First-principles data

Formula & Space group & Case & Theory & Result \\
\hline
La$_{2}$YNi$_{2}$ & No. 127 & - & DFT (r2SCAN) & reflectance (450 nm) 60 %; reflectance (550 nm) 62 %; reflectance (633 nm) 64 %; reflectance (650 nm) 64 % \\
Ca$_{3}$SeO$_{6}$ & No. 14 & - & DFT (r2SCAN) & energy above hull 9 meV/atom; cohesive energy 4.95 eV/atom; density 4.06 g/cm³ \\
Li$_{3}$UO$_{4}$ & No. 139 & - & r2SCAN+U & shear modulus 69.2 GPa; Young's modulus 170 GPa; Poisson ratio 0.23; density 6.41 g/cm³; hydrostatic bulk modulus 100 GPa; universal anisotropy index 0.17 \\
CaRu$_{2}$Zn$_{2}$C & No. 123 & - & DFT (r2SCAN) & mean Bader basin volume (Ca) 13.4 Å³; mean Bader basin volume (Ru) 17.1 Å³; mean Bader basin volume (Zn) 16.6 Å³; mean Bader basin volume (C) 10.5 Å³ \\
TaTi$_{3}$Si$_{2}$Ge$_{2}$ & No. 6 & - & r2SCAN+D3(BJ) & density of states within about 0.2 eV of the Fermi level 0.507 states/eV per atom \\
ZnRh$_{2}$O$_{4}$ (110) (Fd$\bar{3}$m)/TiS$_{3}$ (001) (P2$_{1}$/m) stack & - & - & r2SCAN+rVV10 & work of separation 1.25 J/m²; shortest distance across 2.21 Å; interface dipole 0.133 eV \\
Ta$_{4}$IrRhCo$_{2}$ & No. 38 & - & DFT (r2SCAN) & volume 15.1 Å³ per atom \\
Ga$_{2}$NSb & No. 26 & 2 GPa & DFT (PBEsol) & volume 18.1 Å³ per atom \\
NaNbO$_{2}$ & No. 194 & - & DFT (r2SCAN) & electron density of states mass 4.5 m_e; effective density of conduction states at 300 K 2.4e+20 per cm³; distance to the next conduction band 0.04 eV; hole mass 0.73 m_e; hole density of states mass 0.76 m_e; effective density of valence states at 300 K 1.7e+19 per cm³ \\
YSnBr$_{5}$ & No. 11 & - & r2SCAN+rVV10 & volume 31.2 Å³ per atom \\
VTiCN & No. 129 & - & AM05 & calculated band gap 0.00 eV \\
Fm-3m NaF(100) on F-43m YNiBi(100) & - & - & r2SCAN+rVV10 with HSE06 band edges & valence offset (film less substrate) -7.25 eV; conduction offset (film less substrate) 1.37 eV \\
rubidium iron tetrafluoride & No. 59 & - & r2SCAN+U & density 3.94 g/cm³; energy above competing phases -10 meV/atom \\
La$_{2}$Ag$_{3}$AuGa$_{4}$ & No. 115 & - & DFT (r2SCAN) & resistivity times mean free path along worst axis 18.1 ×10⁻¹⁶ Ω m² \\
SnSiC$_{4}$As$_{8}$ & No. 215 & - & DFT (r2SCAN) & volume 77.2 Å³ per atom \\
Y4SbPS2 & P2/m & - & DFT (r2SCAN) & electrons per atom (filled shells, Y 4d) 2.1; electrons per atom (filled shells, Sb 5s) 1.4; band centre from the Fermi level (filled shells, Sb 5s) -9.90 eV; electrons per atom (filled shells, Sb 5p) 3.8; band centre from the Fermi level (filled shells, Sb 5p) -2.87 eV; electrons per atom (filled shells, P 3p) 4.0 \\
CsFeCl$_{3}$·2H$_{2}$O & No. 54 & - & r2SCAN+U & field gradient Vzz (O) -13.8 ×10²¹ V/m²; field gradient's asymmetry (O) 0.72; quadrupole coupling size (O) 8.56 MHz; highest NQR line (O) 2.37 MHz \\
MgCdTe2 & R3m & at 300 K & r2SCAN+rVV10 & cubic forces at classical thermal displacements percent of harmonic 24; four phonon percent of heat carrying phonons scattering 25; tunnelling percent of conductivity 1 \\
CaTi$_{2}$O$_{4}$ (010) (Cmcm)/K$_{3}$Sb (0001) (P6$_{3}$/mmc) stack & - & - & r2SCAN+rVV10 & shortest distance across 2.60 Å; interface dipole 2.01 eV \\
BiCu$_{3}$Co$_{4}$O$_{12}$ & No. 204 & - & r2SCAN+U shifted to the HSE06 gap & refractive index at long wavelengths 2.82; electronic permittivity 7.97; refractive index at 589 nm 3.20; onset of direct absorption at 1 per μm 2.16 eV; calculated onset above band gap 0.42 eV; onset of direct absorption at 10 per μm 2.70 eV \\
La$_{6}$NiAg$_{2}$ & No. 14 & - & DFT (r2SCAN) & magnetisation 0.052 T; spin polarisation at Fermi level -5 % \\
NiAsS$_{4}$ & No. 12 & - & r2SCAN+rVV10 & lowest optical phonon at the zone centre (negative if imaginary) 141.8 cm⁻¹ \\
Ca$_{5}$AlTi$_{3}$NbSi$_{5}$O$_{25}$ & No. 2 & - & DFT (r2SCAN) & electron effective mass 2.30 electron masses \\
SrAg3Zn & P63/mmc & - & DFT (r2SCAN) & volume 22.0 Å³ per atom \\